Computed values

compound  space group  method  result
Fm3̄m NaCl(100)/Pnma BaSi₂O₅(100) heterointerface  -  r2SCAN+rVV10 with HSE06 band edges  barrier height for holes going from NaCl to BaSi₂O₅ 0.0483 eV; barrier height for electrons going from BaSi₂O₅ to NaCl 0.0531 eV
orthorhombic Ba₂CaCu₄O₈  Cmmm  r²SCAN  rigidity modulus 41.8 GPa; Young's modulus 111 GPa; ν 0.33; density 5.76 g/cc; bulk modulus of elasticity 98.7 GPa; universal anisotropy 3.4
monoclinic HgNp₂Cl₆  C2/m  r2SCAN+rVV10  shortest Np–Cl bond length 2.74 Å; shortest Hg–Cl bond length 3.33 Å
beta-K2Te2  P63/mmc  r2SCAN+rVV10 shifted to the HSE06 gap  long-wavelength limit of the optical refractive index n_∞ 2.19; electronic contribution to the dielectric constant 4.79; refractive index at 589 nm 2.48; long-wavelength birefringence 0.567; Δn(589 nm) 1.243; threshold energy for direct absorption of 1 per micrometer 1.49 eV